Calculated properties

With r2SCAN+rVV10, we obtain for C₅H₁₀ClN₃ in P2₁/c, #14 a hull distance of 127 meV per atom, a cohesive energy per atom of 4.33 eV atom⁻¹ and a crystal density of 1.40 g cm⁻³.
With DFT (r2SCAN), we obtain for La₃PdSi₃ in Imm2, #44 a bulk elastic modulus of 73 GPa.
With r2SCAN+rVV10, we obtain for Ge(110) covered by Ge₃N₄(101̄0) a separation work of 2.54 J m-2, a shortest interfacial contact distance of 1.84 Å and an interface dipole potential of 0.211 eV.
Calculations on Hg₂SiTe₄ in I4̄, #82 with r2SCAN+rVV10 yield a computed min. direct gap of 0.89 eV and a computed electronic band gap Eg with SOC included of 0.64 eV.
Calculations on Cs2InW3O12 in R-3m with DFT (r2SCAN) yield a net spin magnetic moment including spin–orbit interaction of 1.00 μB per formula unit.
Calculations on F substituting for O in CsZn2BO3Cl2 in R32 (1 in 12) with r2SCAN+D3(BJ) yield an energy of substitution of 2.43 eV.
With r2SCAN+U, we obtain for Cr(SO₄)F in P1̄, #2 an elastic stiffness C44 of 54.5 GPa, an elastic stiffness C55 of 63.5 GPa, an elastic stiffness C66 of 20.9 GPa, an elastic stiffness C14 of 5.5 GPa, an elastic stiffness C15 of -22.7 GPa and an elastic stiffness C16 of -26.4 GPa.
With DFT (r2SCAN), we obtain for KGd₂CuS₄ in Cmcm, #63 an elastic stiffness C44 of 25.5 GPa, an elastic stiffness C55 of 31.5 GPa and an elastic stiffness C66 of 42.3 GPa.
With DFT (r2SCAN), we obtain for BaGa2Sn4 in Cmmm a Fermi-level density of states of 0.44 per eV per atom.
With DFT (r2SCAN), we obtain for CePu4O10 in I4/mmm a net magnetic moment μ of 0.00 Bohr magnetons per atom.
Calculations on BaPdAgAu in R3m, #160 with DFT (r2SCAN) yield a D(EF) with spin-orbit interaction of 0.40 per eV per atom.
With r2SCAN+rVV10, we obtain for NaPb₂CeS₄ in P2/m, #10 a formation enthalpy of -1.34 eV atom⁻¹.
With r2SCAN + SOC, we obtain for electrons in Ba₅Sb₂OSe in P4/mmm, #123 (remark: The undoped crystal's own electrons and holes change the coefficient by 10 μV/K or more up to 10¹⁸ per cm³ at 900 K, and the second set's often at heavier doping and lower temperature too. Those values hang on the gap, and on giving electrons and holes the same relaxation time. r2SCAN usually makes a gap too narrow) a thermoelectric power at 300 K and a carrier density of 1e+18 cm⁻³ of -350 uV/K, a thermoelectric power at 300 K and a carrier density of 1e+19 cm⁻³ of -167 uV/K, a thermoelectric power at 300 K and a carrier density of 1e+20 cm⁻³ of -48 uV/K and a thermoelectric power at 300 K and a carrier density of 1e+21 cm⁻³ of -45 uV/K.
With DFT (LDA), we obtain for HfFe3PtNi in Pmm2 (at 2.5 GPa) a net magnetic moment μ of 1.15 Bohr magnetons per atom.
Calculations on K₂Tl₂OsO₆ in C2/m, #12 with DFT (r2SCAN) yield an atomic volume of 18.6 Å3/atom.
Calculations on nitrogen incorporated on the oxygen sublattice (N_O) in Ag₂Ta₄O₁₁ in R3̄c, #167 (site (0.03, 0.28, 0.53), multiplicity 36, Wyckoff letter f) with r2SCAN with HSE06 band edges yield a zero-phonon line energy E_ZPL for capture of an electron by the defect with charge 0 of 2.65 eV, a Franck–Condon relaxation energy on electron trapping by the 0 charge state of 0.93 eV, an average vibrational quantum for electron capture by a centre of charge 0 of 54 meV, a S (Huang–Rhys, lower bound) for e⁻ capture at q = 0 of 17.1, a classical electron capture barrier ΔEb (initial charge 0) of 0.80 eV and a PL band maximum ħω_max for radiative capture of a CBM electron in charge state 0 of 1.72 eV.